compound & space group & method & Gd spin moment [μ_B] \\
\hline
GdPd & Cmcm & BEEF-vdW & 6.96 \\